First-principles data

Rb2CaF2I2 [I4/mmm]
functional: PBEsol+D3(BJ)
electron effective mass: 0.33 m0

ordered GeSe0.75S0.25 [P-1], sulfur-site vacancy (VS), optimal growth conditions for forming the defect
functional: r²SCAN+rVV10 with HSE06 band edges
formation energy (charge +2, Fermi level at VBM): 1.09 eV
formation energy (charge +1, Fermi level at VBM): 1.68 eV
formation energy (charge 0, Fermi level at VBM): 1.81 eV
formation energy (charge -1, Fermi level at VBM): 2.62 eV
formation energy (charge -2, Fermi level at VBM): 3.53 eV